Q: What does HSE06+SOC give for electrons in In2SeS in R3m?
A: The Seebeck coefficient α for a doping density of 1e+18/cm³ at 900 K is -107 uV/K, the Seebeck coefficient α for a doping density of 1e+19/cm³ at 900 K is -318 uV/K, the Seebeck coefficient α for a doping density of 1e+20/cm³ at 900 K is -268 uV/K and the Seebeck coefficient α for a doping density of 1e+21/cm³ at 900 K is -121 uV/K.